Crystal; Space group; Case; Theory; Remark; Result
Ag2AuIn; R3m, #160; lattice fixed to that of Ag2ZnIn; DFT (r2SCAN); -; "density of states within about 0.2 eV of the Fermi energy 0.309 states/eV per atom; directionally averaged bare plasma frequency 7.201 eV; basal-plane Drude plasma energy ħω_p 7.346 eV; ħω_p,c 6.902 eV; direction-averaged resistivity scaling figure of merit (ρ0λ) 11.20 10⁻¹⁶ Ω m²; resistivity–mean free path product in the basal plane 10.95 10⁻¹⁶ Ω m²"
Au2AgPdIn2; C2, #5; -; DFT (LDA); doubtful: the cells may differ in a second way, such as a distortion that only some of them made, so their differences needn't come from the stated change; density of states within about 0.2 eV of the Fermi energy 0.306 states/eV per atom
Co2TiSi2; I4/mmm, #139; lattice fixed to that of Co2HfSi2; MVS; -; density of states within about 0.2 eV of the Fermi energy 0.645 states/eV per atom
Nb3Rh; Pm-3n; -1% uniaxial strain along [110]; r2SCAN+SOC; -; "density of states within about 0.2 eV of the Fermi energy 0.662 states/eV per atom; strain energy Es 1.203 meV/atom; tension-positive uniaxial stress -2.199 GPa"